Computed values

| Crystal | Space group | Functional | Bulk modulus [GPa] |
|---|---|---|---|
| Ti6Nb3NiPd2 | Cmmm | MACE-MPA-0 (machine-learned potential) | 140 |
| HfSc | P-6m2, no. 187 | r2SCAN | 82 |
| Co3CrZr4As4 | Pm, no. 6 | PBEsol | 181 |
| NaNiIO6 | P312 | r2SCAN+U | 70 |
| RhRu4Ni3 | P2/m | PBEsol | 289 |
| Ag4SiP8 | I41/a | r2SCAN | 81 |
| C19N | P-1, no. 2 | r2SCAN+rVV10 | 167 |
| YBaTe2F | P4/mmm, no. 123 | r2SCAN+rVV10 | 51 |
| ZnSc2In | Pmmm | PBEsol | 79 |
| BaNa6I8 | Fm-3m, no. 225 | r2SCAN+rVV10 | 16 |
| Pt5Rh | P4/mmm, no. 123 | r2SCAN | 262 |
| Ru3Ta2Sc | P4/mmm, no. 123 | r2SCAN | 219 |
| In8RuY2 | P4/mmm, no. 123 | r2SCAN | 72 |
| Al5P2As2Sb | I-4m2 | PBEsol | 73 |
| Ru2MnNb | P4/mmm, no. 123 | r2SCAN | 228 |
| Sr3Ni4Ga2 | C2/m | r2SCAN | 49 |